Compound  Space group  Functional  Result
NaCdSb  Pnma  r2SCAN+rVV10 and r2SCAN  electron polaron coupling constant α 0.353; polaronic binding energy of a conduction electron 6.6 meV; Fröhlich polaron coupling constant for holes 0.453; hole polaron stabilization energy 8.7 meV; mean polar LO phonon energy 19 meV
Sm3(BO3)S3  P-1  r²SCAN  electron polaron coupling constant α 1.86; polaronic binding energy of a conduction electron 83 meV; electron polaron mass 0.92 m_0; Fröhlich polaron coupling constant for holes 1.90; hole polaron stabilization energy 84 meV; hole effective mass including the polaron correction 1.1 m_0
huntite-type erbium aluminum borate  -  r²SCAN  electron polaron coupling constant α 5.57; mean polar LO phonon energy 70 meV
DyAgSe2  P212121  r²SCAN  electron polaron coupling constant α 1.61; polaronic binding energy of a conduction electron 38 meV; electron polaron mass 1.3 m_0; Fröhlich polaron coupling constant for holes 1.31; hole polaron stabilization energy 31 meV; hole effective mass including the polaron correction 0.72 m_0